CMnTi [P6̄2m, No. 189] by r2SCAN → bulk modulus B0 299 GPa
Nb2SnB [P63/mmc] by r2SCAN → bulk modulus B0 160 GPa
Ni₁₂ScTi₃ [P6̄m2, No. 187] by r2SCAN → bulk modulus B0 200 GPa
LaCoSn [P4/nmm] by MACE-MPA-0 (machine-learned potential) → bulk modulus B0 55 GPa
CuMoO₄-III by r2SCAN → bulk modulus B0 106 GPa [expt.: bulk modulus = 67 GPa (α, second-order Birch-Murnaghan fit, B' fixed at 4, high-pressure powder XRD)]
As₃Ba₃Ca₂ [P6₃/mcm, No. 193] by r2SCAN+rVV10 → bulk modulus B0 37 GPa
Pt₂Rh₅W [I4/mmm, No. 139] by r2SCAN → bulk modulus B0 284 GPa
PbW₃ [Pm3̄n, No. 223] by PBEsol → bulk modulus B0 248 GPa